Calculated properties

formula	space group	system	method	remark	result
Al$_2$Se$_3$	P3m1	-	r2SCAN+rVV10	-	avg. Bader vol. (Al) 6.0 Å3; avg. Bader vol. (Se) 34.3 Å3
cubic MgAu(110) on top of γ-AgI(110)	-	-	r2SCAN+rVV10	this method failed a lab check: work of separation	work of separation (WoS) 0.84 J/m^2
CH$_4$N$_5$Cl	Cc	-	r2SCAN+rVV10	-	electron effective mass m$_n$* (density of states) 10 m_e; conduction band effective density of states N$_c$ at 300 K 8.5e+20 cm⁻³; ΔE to next CB 0.00 eV; hole effective mass 12 m_e; hole density-of-states effective mass 8.0 m_e; effective DOS N$_v$ (T = 300 K) 5.7e+20 cm⁻³
S-phase MgCuAl$_2$ (010)	-	Mg-terminated, with 2 Al beneath	DFT-r2SCAN	-	work function Φ 3.60 eV
L12 YAl3	Pm-3m	holes	r2SCAN with spin–orbit coupling	The undoped crystal's own electrons and holes change the coefficient by 10 μV/K or more up to 10²¹ per cm³ at 300 K, up to 10²¹ at 600 K and up to 10²¹ at 900 K, and the second set's often at heavier doping and lower temperature too. Those values, of which some even have their sign reversed, hang on the overlap, and on giving electrons and holes the same relaxation time. r2SCAN can close a real gap. HSE06 gives these bands no gap	Seebeck coefficient at 900 K and a carrier concentration of 1e+18 cm⁻³ -1 μV K⁻¹; Seebeck coefficient at 900 K and a carrier concentration of 1e+19 cm⁻³ -1 μV K⁻¹; Seebeck coefficient at 900 K and a carrier concentration of 1e+20 cm⁻³ -1 μV K⁻¹; Seebeck coefficient at 900 K and a carrier concentration of 1e+21 cm⁻³ -2 μV K⁻¹
V$_2$CrRh$_9$	P4/mmm	-	DFT-r2SCAN	metallic, and in good metals electrons carry most of the heat	K/G 1.62; longitudinal speed of sound 6.53 km s⁻¹; transverse elastic wave velocity v$_t$ 3.80 km s⁻¹; Debye-averaged speed of sound 4.21 km s⁻¹; characteristic Debye temperature Θ 527 K; κ$_{min}$ 1.4 W m-1 K-1
In3Ga2As3Sb2	I-4m2	-0.8% uniaxial strain along [100]	DFT-PBEsol	-	energy relative to the unstrained structure 0.431 meV/atom; σ (uniaxial, tension positive) -0.589 GPa
KC6O3NH2Cl2	P-1	(001) surface, ending in Cl over H, from the bulk band edges	r2SCAN+rVV10	-	surface EA 4.08 eV